We ran DFT-r2SCAN on CuMn₂F₆ (C2/m) and found that its formation energy from the elements is -2.50 eV per atom.
We ran r²SCAN+rVV10 on NaLiCo3S4 (P3m1) and found that its formation energy from the elements is -0.76 eV per atom.